Simulation summary

| Formula | Space group | Functional | Result |
|---|---|---|---|
| Bi2ZnZrO6 | Cc | PET-MAD, harmonic, at constant volume, on a structure that the potential relaxed and DFT didn't | lattice specific heat Cv at 298 K (harmonic phonons, ML potential) 206 J/(mol K) |
| In8CoHo2 | No. 123 | r²SCAN | hull distance 0.0 meV atom⁻¹; Fermi-level density of states 0.37 per eV per atom; unrenormalized Sommerfeld coefficient γ0 9.6 mJ/(mol K²); ρ 8.72 g/cm^3; total magnetic moment without the 4f contribution 0.00 μB per formula unit |